Calculated properties

CaRh3P2 [C2/m] was studied in r2SCAN meta-GGA, where its enthalpy of formation equals -1.01 eV/atom. Within r2SCAN+rVV10, Ba3V2S7 [P63] is found to have an enthalpy of formation of -1.83 eV/atom. Ni2AuSi4 [R-3m] was studied in r2SCAN meta-GGA, where its enthalpy of formation equals -0.32 eV/atom. Na2Mn(AsO4)(CO3) [P21/m] was studied in r2SCAN+U, where its enthalpy of formation equals -1.85 eV/atom. Co7Ni [Fm-3m] was studied in DFT (PBEsol), where its enthalpy of formation equals 0.01 eV/atom. Within r2SCAN+rVV10, LiPuH2Cl8 [P-1] is found to have an enthalpy of formation of -1.44 eV/atom. Within r2SCAN meta-GGA, SrFeGa4 [Pmma] is found to have an enthalpy of formation of -0.26 eV/atom. Within DFT (PBEsol), TaRuAgO6 [P312] is found to have an enthalpy of formation of -1.48 eV/atom. Within HSEsol, chalcopyrite TlCuSe2 is found to have an enthalpy of formation of -0.33 eV/atom. In the lab, it shows a formation enthalpy of -97.91 kJ/mol (298 K, EMF). TaW2C2 [R-3m] was studied in DFT (PBEsol), where its enthalpy of formation equals -0.27 eV/atom. Zr5Ge3 [P63/mcm] was studied in BLYP, where its enthalpy of formation equals -0.66 eV/atom. Ti2RhNiSb2 [R3m] was studied in HSE06 hybrid DFT (remark: doubtful: it includes the strain energy of another functional's geometry), where its enthalpy of formation equals -0.81 eV/atom. C12H14Cl2N2Zn [C2/c] was studied in r2SCAN+rVV10, where its enthalpy of formation equals -0.22 eV/atom. Within r2SCAN+rVV10, C7H6Cl4N2O2 [Cc] is found to have an enthalpy of formation of -0.34 eV/atom. Within r2SCAN meta-GGA, PdGeS2Te [C2/m] (remark: doubtful: it includes the strain energy of another functional's geometry) is found to have an enthalpy of formation of -0.35 eV/atom. ZrTi2Ga5 [I4/mmm] was studied in r2SCAN meta-GGA, where its enthalpy of formation equals -0.54 eV/atom. Within r2SCAN meta-GGA, CoZnGe [P4/nmm] is found to have an enthalpy of formation of -0.05 eV/atom. Within r2SCAN meta-GGA, Zn2AsCl [I-42d] is found to have an enthalpy of formation of -0.62 eV/atom. Within r2SCAN meta-GGA, Rb6UMo4O18 [C2/c] is found to have an enthalpy of formation of -2.42 eV/atom. RbPm(SeO4)2 [P-3] was studied in r2SCAN meta-GGA, where its enthalpy of formation equals -1.66 eV/atom. Within r2SCAN meta-GGA, DyZr3N2 [I4/mmm] is found to have an enthalpy of formation of -1.27 eV/atom. Within r2SCAN meta-GGA, Y5Ni2Pd [I4/mcm] is found to have an enthalpy of formation of -0.40 eV/atom. YPd3Ga4 [P4/mmm] was studied in r2SCAN meta-GGA, where its enthalpy of formation equals -0.63 eV/atom. Ga2V2S5 [R3m] was studied in r2SCAN meta-GGA, where its enthalpy of formation equals -1.06 eV/atom.